Simulation summary

Within DFT (PBEsol), Sc2CS [P3m1, No. 156] is found to have a unit cell volume of 77.81 Å³ and a number of atoms in the cell of 4.

scandium(II) hydride (ScH2) [Pnma, No. 62] was studied in r2SCAN meta-GGA, where its cell volume (12 atoms) equals 105.1 Å³.

Within DFT (PBE), yttrium oxyselenide (Y2O2Se) [P-3m1, No. 164] is found to have a unit-cell volume (Z = 1) of 87.51 Å³ and a volume per atom of 17.50 Å³.

Within PET-OMat-S (machine-learned potential), CoAu3 [Pm-3m, No. 221] (remark: not the ground state) is found to have a cell volume of 66.16 Å³ and a number of formula units Z of 1.

Within r2SCAN+rVV10, Ca2ZrNbO6 [P21/c, No. 14] is found to have a unit cell volume of 249.6 Å³ and a number of atoms in the cell of 20.

SrCoRhGe2 [I-4m2, No. 119] was studied in r2SCAN meta-GGA, where its cell volume equals 183.6 Å³ and its number of atoms in the cell equals 10.

Within MACE-MPA-0 (machine-learned potential), HfZr2TiO8 [Pm, No. 6] is found to have a conventional cell volume of 246.4 Å³ and a number of atoms in the cell of 12.

Within r2SCAN meta-GGA, LaAg2F6 [C2/m, No. 12] is found to have a conventional cell volume of 267.1 Å³, a number of atoms in the cell of 18 and a volume per atom of 14.84 Å³.

Within DFT (PBE), AgCo2Sn [F-43m, No. 216] is found to have a unit cell volume of 243.9 Å³ and a number of formula units Z of 4.

Within r2SCAN meta-GGA, Ti2Sn3 [Cmce, No. 64] is found to have a unit-cell volume (40 atoms) of 837.6 Å³ and a volume per atom of 20.94 Å³.

Within DFT (PBEsol), MnP-type nickel monogermanide is found to have a conventional cell volume (8 atoms) of 104.8 Å³.

Within r2SCAN meta-GGA, CsLiZnTe2 [I-4m2, No. 119] is found to have a unit cell volume of 316.0 Å³, a number of atoms in the cell of 10 and a volume per atom of 31.60 Å³.

CaZn [Pnma, No. 62] was studied in r2SCAN+D4, where its volume of the unit cell (Z = 4) equals 208.0 Å³.

CdZnO2 [R3m, No. 160] was studied in PET-OMat-S (machine-learned potential), where its unit cell volume (hexagonal axes) equals 350.3 Å³ and its number of atoms in the cell equals 24.

Sc6GeTe5 [C2/m] was studied in HISS, where its unit cell volume equals 590.2 Å³ and its number of atoms in the cell equals 24.

Ba4MnZn3Ge4 [I-42m, No. 121] was studied in BEEF-vdW, where its volume of the conventional unit cell equals 657.1 Å³ and its number of formula units Z equals 2.

Zr5Bi3 [P63/mcm] was studied in r2SCAN meta-GGA, where its volume of the conventional unit cell equals 383.5 Å³, its number of atoms in the cell equals 16 and its volume per atom equals 23.97 Å³.

Na2CaOF2 [P4/mmm, No. 123] was studied in PET-OMat-S+D3(BJ) (machine-learned potential), where its conventional cell volume equals 99.03 Å³ and its number of formula units Z equals 1.

Within r2SCAN meta-GGA, Sm-type elemental terbium is found to have a unit cell volume (hexagonal axes, 9 atoms) of 292.9 Å³.

Within r2SCAN meta-GGA, HfCuSi2 [P4/nmm, No. 129] is found to have a volume of the conventional unit cell (Z = 2) of 120.6 Å³.

Within DFT (PBEsol), YNbO4 [I41/amd] is found to have a volume of the conventional unit cell of 344.9 Å³ and a number of formula units Z of 4.

Within DFT (PBEsol), calcite lutetium orthoborate [R-3c, No. 167] is found to have a cell volume (hexagonal axes) of 335.7 Å³, a number of atoms in the cell of 30 and a volume per atom of 11.19 Å³.

CoNi5Ir6 [Immm, No. 71] was studied in r2SCAN meta-GGA, where its unit cell volume equals 300.5 Å³, its number of formula units Z equals 2 and its volume per atom equals 12.52 Å³.

Within r2SCAN meta-GGA, CaLaH4F [R3m] is found to have a volume of the unit cell (hexagonal axes, Z = 3) of 259.8 Å³.